First-principles data

Crystal; Theory; Result
hexagonal Hf(101̄0) on trirutile Bi₂MgO₆(100); r²SCAN+rVV10; "shortest distance across 1.92 Å; interface dipole -2.59 eV"
P63/mmc Ti3Al(0001) on F-43m GaAs(110); r²SCAN+rVV10; "shortest distance across 2.50 Å; interface dipole 0.0594 eV"
tetragonal TiAl(001) on orthorhombic BiInO₃(100); r²SCAN+rVV10; "shortest distance across 1.86 Å; interface dipole -0.31 eV"
hexagonal Ru(101̄0) on cubic NaBr(100); r²SCAN+rVV10; "shortest distance across 2.65 Å; interface dipole 1.86 eV"
monoclinic CoGe(001) on tetragonal Pb₂ZrTiO₆(110) [perovskite (100)]; r²SCAN+rVV10; shortest distance across 1.84 Å
hexagonal NdGa₂(101̄1) on TiO₂(110) (P4₂/mnm); r²SCAN+rVV10; "shortest distance across 1.97 Å; interface dipole -1.16 eV"
cubic Ir(100) on rhombohedral MgCN₂(011̄2); r²SCAN+rVV10; "shortest distance across 2.17 Å; interface dipole 1.98 eV"
P63/mmc Mg(0001) on I4/mmm La2O2Te(103); r²SCAN+rVV10; "shortest distance across 2.05 Å; interface dipole 1.08 eV"
trigonal PtSe₂(0001) on tetragonal Ba₂PbO₄(101); r²SCAN+rVV10; "shortest distance across 1.85 Å; interface dipole 1.73 eV"
sulvanite-type Cu₃TaTe₄(100) on PbFCl-type LaSF(001); r²SCAN+rVV10; shortest distance across 2.38 Å
P3221 SiO2(10-10) on Fm-3m ZrO2(110); r²SCAN+rVV10; shortest distance across 1.62 Å
Fm-3m Pd(110) on Fd-3m La2Hf2O7(110); r²SCAN+rVV10; "shortest distance across 2.02 Å; interface dipole 1.39 eV"